Computed values

1. Fe₄Co₂PtNi (Amm2, No. 38): EAM (force field) (remark: doubtful: it relaxed to a cell whose proportions differ from the given one's by over 8%) volume of the unit cell (16 atoms) 183.2 Å³, volume per atom 11.45 Å³
2. Pb₂WO₅ (C2/m, No. 12): LAK volume of the unit cell 577.8 Å³, number of atoms in the cell 32
3. PbSi₅Ge₆ (P3m1, No. 156): r²SCAN volume of the unit cell 272.8 Å³, number of atoms in the cell 12, volume per atom 22.74 Å³
4. Fr₂K₆Te₃Se (Fmm2, No. 42): r²SCAN volume of the unit cell 2319 Å³, number of formula units Z 4
5. NaAgF₂ (P6₃/mmc, No. 194): PBEsol+D3(BJ) volume of the unit cell (8 atoms) 101.6 Å³, volume per atom 12.70 Å³
6. Cs3ZnF6 (P-1): PET-MAD-S 1.6 (machine-learned potential) (remark: doubtful) volume of the unit cell (10 atoms) 204.4 Å³
7. MgScCu₃Ag (R3m, No. 160): HSE volume of the unit cell (hexagonal axes, 18 atoms) 288.2 Å³
8. PdAuAgIn (Pmmm): GGA-PBEsol volume of the unit cell 67.80 Å³, number of formula units Z 1
9. Ag3SF2 (Immm): r²SCAN volume of the unit cell 191.2 Å³, number of atoms in the cell 12
10. hexagonal hafnium diboride: MACE-MPA-0 (machine-learned potential) volume of the unit cell 29.95 Å³, number of atoms in the cell 3
11. YNiAs (P6₃/mmc, No. 194): mBEEF volume of the unit cell 108.2 Å³, number of atoms in the cell 6
12. TaNb₂N₃ (Amm2, No. 38): HSE12s volume of the unit cell 127.1 Å³, number of formula units Z 2
13. BiSbSe₂Te (P2₁/m, No. 11): rVV10 volume of the unit cell (10 atoms) 311.3 Å³
14. V6Pd2CuAu (Amm2): SevenNet-0 (machine-learned potential) volume of the unit cell (20 atoms) 277.7 Å³
15. AuGaAl (F-43m, No. 216): r²SCAN volume of the unit cell 219.2 Å³, number of formula units Z 4
16. CaPdAgSn₂ (I-4m2, No. 119): LAK volume of the unit cell 250.5 Å³, number of formula units Z 2